Simulation summary

compound & space group & system & functional & remark & result \\
\hline
indium nitride (In$_{2}$N) & R$\bar{3}$m & on the lattice of Sc2N & r2SCAN+D3(BJ) & - & lowest zone-centre optic mode frequency (negative when imaginary) 30.99 1/cm \\
CsBiVCl6 & P312 & - & r2SCAN+U+rVV10 & - & V 3d-band center vs. VBM (occupied states) -0.90 eV; Cl 3p orbital occupancy per atom 5.5; Cl 3p-band center vs. VBM (occupied states) -3.54 eV \\
gadolinium ruthenium carbide (GdRuC$_{2}$) & Cmcm & - & r2SCAN meta-GGA & - & average Gd Bader charge 1.69 e; average Ru Bader charge 0.05 e; average C Bader charge -0.87 e \\
gadolinium aluminum oxide (Gd$_{3}$AlO) & Pm$\bar{3}$m & - & r2SCAN meta-GGA & - & Gd 5d contribution to N(E$_{F}$) in states per eV per Gd atom 0.47; Gd 4f contribution to N(E$_{F}$) in states per eV per Gd atom 0.045; Al 3p contribution to N(E$_{F}$) in states per eV per Al atom 0.090; O 2p contribution to N(E$_{F}$) in states per eV per O atom 0.049 \\
manganese gallium germanide (MnGa$_{2}$Ge) & P4$_{2}$/mnm & - & r2SCAN meta-GGA & - & heat of formation -0.01 eV per atom \\
lanthanum indium germanide (La$_{3}$In$_{4}$Ge) & I4/mcm & - & r2SCAN with the coupling to phonons & - & electronic heat capacity coefficient calculated with r2SCAN, after any correction for spin-orbit interaction 23.67 mJ/(mol K²) \\
neodymium terbium sulfide (NdTb$_{3}$S$_{6}$) & P2$_{1}$/m & - & r2SCAN meta-GGA & - & mean Nd Bader volume 18.9 Å³; mean Tb Bader volume 16.2 Å³; mean S Bader volume 28.7 Å³ \\
MnGa$_{2}$I$_{2}$Cl$_{6}$ & C2/m & - & r2SCAN+U+rVV10 & - & Mn local moment 4.51 μB \\
gallium aluminum antimonide (GaAl$_{3}$Sb$_{4}$) & P$\bar{4}$3m & XPS Ga 2p signal, reference: gallium, in space group 64 & r2SCAN meta-GGA & - & binding energy relative to the valence band maximum 1116.64 eV; core-level shift 0.24 eV; core-level shift in the initial-state approximation -0.22 eV; final-state part of the XPS binding energy shift 0.46 eV \\
film of cubic Nb$_{3}$Te (111) on tetragonal PbTiO$_{3}$ (100) & - & - & r2SCAN+rVV10 & this method failed a lab check: work of separation & work of separation 2.53 J m⁻² \\
Sr2CoMoO6 & C2/m & (20-1) surface, ending in half a plane of Co over O, from the bulk band edges & r2SCAN+U & - & valence band maximum below the vacuum level 4.58 eV \\
Mn$_{2}$(TeO$_{3}$)Br$_{2}$ & P2$_{1}$/m & - & r2SCAN+U+rVV10 & - & average Mn Bader charge 1.49 e; average O Bader charge -1.31 e; average Te Bader charge 2.32 e; average Br Bader charge -0.69 e \\
LaNiPdAl intermetallic & P$\bar{3}$m1 & - & r2SCAN meta-GGA & - & real relative permittivity (n² − k²) at 633 nm -0.85; imaginary part of the dielectric constant at a wavelength of 633 nm 13 \\
AuCrGeSe$_{3}$ & Cmcm & - & r2SCAN meta-GGA & - & second-order elastic constant C$_{11}$ 93.6 GPa; second-order elastic constant C$_{12}$ 35.0 GPa; second-order elastic constant C$_{13}$ 32.0 GPa; second-order elastic constant C$_{22}$ 61.8 GPa; second-order elastic constant C$_{23}$ 39.9 GPa; second-order elastic constant C$_{33}$ 190 GPa \\
Ba2Zn2SnSi & P-6m2 & - & r2SCAN meta-GGA & - & second-order elastic constant C$_{11}$ 90.3 GPa; second-order elastic constant C$_{12}$ 25.5 GPa; second-order elastic constant C$_{13}$ 24.2 GPa; second-order elastic constant C$_{33}$ 67.1 GPa; second-order elastic constant C$_{44}$ 28.5 GPa \\
RhSn intermetallic & P6$_{3}$/mmc & (11$\bar{2}$0)-oriented surface, 7.8 Å film & DFT (PBEsol) & - & electronic DOS in a window of about ±0.2 eV centered on the Fermi energy 0.388 states/eV per atom \\
rubidium gold oxide (Rb$_{4}$Au$_{2}$O) & P$\bar{1}$ & - & r2SCAN meta-GGA & - & unit-cell edge length a 4.386 Å; b-axis lattice constant 6.799 Å; c-axis length 8.713 Å \\
calcium gallium tin nitride (CaGa$_{2}$SnN$_{4}$) & I$\bar{4}$2m & - & r2SCAN meta-GGA & - & electronic part of the relative permittivity at the r²SCAN level 6.19 \\
HfTa2Mo3 & P4/mmm & - & r2SCAN meta-GGA & - & Fermi-level DOS including spin-orbit effects 1.06 per eV per atom \\
TaMo2Se6 & C2/m & - & r2SCAN+rVV10 & - & EFG V$_{zz}$ (Ta) -15.2 ×10²¹ V/m²; Ta-site field-gradient asymmetry parameter 0.03; magnitude of C$_{Q}$(Ta) 1166 MHz; highest-frequency Ta NQR line 250 MHz; EFG V$_{zz}$ (Mo) -8.85 ×10²¹ V/m²; Mo-site field-gradient asymmetry parameter 0.07 \\
TlBiPo$_{2}$ & R$\bar{3}$m & - & r2SCAN+rVV10 & - & G-modulus 19.1 GPa; modulus of elasticity in tension 48.1 GPa; Poisson's ratio 0.26; density ρ 9.43 g/cc; bulk modulus −V(∂P/∂V) 33.2 GPa; Ranganathan–Ostoja-Starzewski anisotropy index 3.2 \\
HgPb$_{4}$ intermetallic & R$\bar{3}$m & (0001)-oriented surface & r2SCAN meta-GGA & on the Pb side of (0001), next to Pb & r2SCAN NH$_{3}$* dissociation barrier 2.25 eV; r2SCAN E$_{act}$ for surface dissociation of NH$_{3}$ (gas-phase initial state) 2.11 eV; E$_{FS}$(NH$_{3}$ dissociation, adjacent fragments, r²SCAN) 1.52 eV; r²SCAN transition state energy for dissociative chemisorption of NH$_{3}$ 2.115 eV \\
Rb$_{2}$Mo$_{2}$O$_{5}$(C$_{2}$O$_{4}$)$_{2}$·2H$_{2}$O & P2$_{1}$/c & - & r2SCAN+U+rVV10 & - & C 2p orbital occupancy per atom 1.9; C 2p-band center vs. VBM (occupied states) -6.16 eV; O 2p orbital occupancy per atom 4.7; O 2p-band center vs. VBM (occupied states) -2.96 eV \\
Cs2GaH3P4O14 & P21/c & - & r2SCAN meta-GGA & - & electron effective mass m* 0.51 mₑ \\